Ga4Al2N3P3 (P2), Si substituting for P (next to 4 Ga), 1 in 6 | HSE | computed gap between filled and empty levels 0.000 eV